DFT results

Crystal & Space group & Method & Upper bound on the polarization switching barrier [meV atom⁻¹] & Polar well depth ΔE per atom (upper bound) [meV atom⁻¹] & Upper bound on the ideal switching field [MV/cm] & E$_{nonpolar}$ − E$_{polar}$ [meV atom⁻¹] \\
\hline
La3GaO6 & Cmc21 & r2SCAN & 231 & 231 & 188 & 231 \\